Simulation summary

r2SCAN meta-GGA gives Rb2Cu2ThS4 (C2/m) a volume of the conventional unit cell of 439.7 Å³ and a number of atoms in the cell of 18.

r2SCAN meta-GGA gives Y2CoIrGa4 (Amm2) a volume of the conventional unit cell (16 atoms) of 285.1 Å³.

r2SCAN+rVV10 predicts that CdAl2Te4 (I-42m) has a volume of the conventional unit cell (14 atoms) of 448.1 Å³.

r2SCAN meta-GGA predicts that Sr2NiScPO3 (P4/nmm) has a volume of the conventional unit cell of 247.8 Å³ and a number of formula units Z of 2.

LDA+U predicts that YBiO4 (I41/amd) has a volume of the conventional unit cell of 364.5 Å³ and a number of formula units Z of 4.

PET-OMAD-S (machine-learned potential) gives NbV3Mo2Al2 (C2) a volume of the conventional unit cell (Z = 2) of 231.0 Å³.

DFT (PBEsol) predicts that HgCd2Te3 (P3m1) has a volume of the conventional unit cell of 207.1 Å³ and a number of atoms in the cell of 6.

MACE-MPA-0 (machine-learned potential) predicts that Ta3CN2 (Amm2) has a volume of the conventional unit cell (24 atoms) of 276.5 Å³.

HSE06+D3 gives CBr3F3Ge (C2/m) a volume of the conventional unit cell of 838.9 Å³ and a number of atoms in the cell of 32.

r2SCAN+rVV10 predicts that CsCdI3 (P-1) has a volume of the conventional unit cell of 830.2 Å³ and a number of atoms in the cell of 20.

DFT-LDA predicts that Sn2Si3Ge3 (Cm) has a volume of the conventional unit cell of 374.1 Å³ and a number of atoms in the cell of 16.

PBE+U predicts that Fe2V3NiO8 (Cm) has a volume of the conventional unit cell (Z = 2) of 313.0 Å³ and a volume per atom of 11.18 Å³.

PBE+D3(BJ) predicts that BiSbTe2 (P3m1) has a volume of the conventional unit cell (Z = 3) of 389.7 Å³.

PET-MAD-S 1.6 (machine-learned potential) predicts that Pb2Cd2SeTe3 (I4/mmm) has a volume of the conventional unit cell (16 atoms) of 487.7 Å³ and a volume per atom of 30.48 Å³.

DFT (PBEsol) gives Rh2CuGe (Fm-3m) a volume of the conventional unit cell (Z = 4) of 206.7 Å³.

r2SCAN meta-GGA gives Ta2ZnC (R-3m) a volume of the conventional unit cell (hexagonal axes) of 170.3 Å³ and a number of atoms in the cell of 12.

SG4 gives Re3Si4 (I4/mmm) a volume of the conventional unit cell of 181.8 Å³, a number of atoms in the cell of 14 and a volume per atom of 12.99 Å³.

r2SCAN meta-GGA gives Sr2Ir2Al (Immm) a volume of the conventional unit cell of 227.3 Å³ and a number of atoms in the cell of 10.

HSE06 hybrid DFT gives DyBi2O4Cl (P4/mmm) a volume of the conventional unit cell (8 atoms) of 133.4 Å³.

DFT (PBE) gives BiCuS2 (Pnma) a volume of the conventional unit cell of 360.3 Å³, a number of atoms in the cell of 16 and a volume per atom of 22.52 Å³.

r2SCANh predicts that Be2GeSiN4 (I-4) has a volume of the conventional unit cell of 139.0 Å³ and a number of atoms in the cell of 16.

DFT (PBE) predicts that Sc3InN4 (I4/mmm) has a volume of the conventional unit cell of 190.4 Å³ and a number of atoms in the cell of 16.

rev-vdW-DF2 gives PdBr2 (C2/c) a volume of the conventional unit cell of 327.5 Å³ and a number of atoms in the cell of 12.

DFT (PBEsol) gives Tl4Hf3O12 (P-1) a volume of the conventional unit cell (Z = 1) of 249.5 Å³ and a volume per atom of 13.13 Å³.